SrNb₂O₄ (Pbcm) was studied in DFT-r2SCAN (remark: no self-trapped carrier was found), where its EST (electron) equals 0.00 eV.